Formula; Symmetry; Method; Result
Cs9In5Si7O26; R3; r2SCANh; unit cell volume (hexagonal axes, 141 atoms) 2469 Å³
Ca2Fe3O8; C2; DFT-r2SCAN; "unit cell volume 306.5 Å³; number of formula units Z 2"
LaZnIn3; I4mm; r2SCAN+rVV10; "unit cell volume (10 atoms) 245.3 Å³; volume per atom 24.53 Å³"
Ag2SnSe2Te; Cmc21; PET-OMat-S (machine-learned potential); "unit cell volume 733.8 Å³; number of atoms in the cell 24"
CuGaGe2O6; R3; SevenNet-l3i5 (machine-learned potential); unit cell volume (hexagonal axes, 30 atoms) 305.5 Å³
Ti6ZnGa; Fm-3m; DFT-r2SCAN; "unit cell volume 516.8 Å³; number of atoms in the cell 32"
Nd5Zr3Ni16As12; P-62m; DFT-r2SCAN; "unit cell volume 562.7 Å³; number of formula units Z 1"
ordered Cd0.2Mg0.8S0.4Se0.6; R3m; PET-OMAD-S (machine-learned potential); "unit cell volume (hexagonal axes) 752.5 Å³; number of atoms in the cell 30"
SbSI; Pnma; PBE+D3(BJ); "unit cell volume 345.6 Å³; number of atoms in the cell 12"
double perovskite Ca2AlTaO6; -; DFT-PBE; "unit cell volume 227.0 Å³; number of formula units Z 2; volume per atom 11.35 Å³"
Na2RuO4; Fddd; DFT-r2SCAN; unit cell volume (Z = 8) 820.4 Å³
Sr2CaSnTe3Se; Pm; DFT-PBEsol; "unit cell volume 259.0 Å³; number of atoms in the cell 8"
Cs2InF5; P4/mmm; SevenNet-0 (machine-learned potential); unit cell volume (8 atoms) 200.6 Å³
ordered RbKAgAs0.5P0.5; Pm; PET-MAD-S 1.6 (machine-learned potential); unit cell volume (8 atoms) 244.0 Å³
Ag3(PF6)Te; R-3; DFT-r2SCAN; "unit cell volume (hexagonal axes) 525.7 Å³; number of formula units Z 3"
Ag2AuTlTiTe4; P-42m; MACE-MPA-0 (machine-learned potential); "unit cell volume 313.8 Å³; number of atoms in the cell 9; volume per atom 34.87 Å³"
RbGeP; R3m; DFT (LDA); "unit cell volume (hexagonal axes, Z = 3) 231.8 Å³; volume per atom 25.76 Å³"
In4NP3; Pmm2; BEEF-vdW; "unit cell volume 190.3 Å³; number of atoms in the cell 8"
ScGe2InSe5; P3m1; rVV10; unit cell volume (Z = 1) 228.7 Å³
Ba2InO3Br; P4/nmm; DFT-r2SCAN; "unit cell volume 283.4 Å³; number of formula units Z 2"
scheelite-type BaMoO4; I41/a; DFT-PBEsol; unit cell volume (Z = 4) 392.6 Å³
Cs2MgTe2; Ibam; r2SCAN+rVV10; unit cell volume (20 atoms) 884.2 Å³
tetragonal zircon BiVO4; I41/amd; SevenNet-l3i5 (machine-learned potential); unit cell volume (Z = 4) 356.1 Å³
Mn2Co; Fmmm; optB86b-vdW; unit cell volume (Z = 4) 128.9 Å³
Cs2H2FCl3; Fmm2; optB88-vdW; unit cell volume (32 atoms) 826.4 Å³
W3Ti5Si6Ge2; Pmm2; DFT-PBEsol; "unit cell volume 236.2 Å³; number of atoms in the cell 16"
LaZrGe; I4/mmm; DFT-r2SCAN; "unit cell volume 312.1 Å³; number of atoms in the cell 12"
Mg4VO5; I4/m; r2SCAN+U+rVV10; "unit cell volume (20 atoms) 188.4 Å³; volume per atom 9.420 Å³"
ZrTaTi2Si4; Pm; r2SCAN+SOC; "unit cell volume 124.6 Å³; number of atoms in the cell 8"
Y6O; Pnma; DFT-r2SCAN; unit cell volume (28 atoms) 782.0 Å³
GaAl7N8; P3m1; PET-OMAD-S (machine-learned potential); "unit cell volume 169.3 Å³; number of formula units Z 1"
In2GaAlO6; P-6m2; PET-OMAD-S (machine-learned potential); "unit cell volume 112.6 Å³; number of formula units Z 1"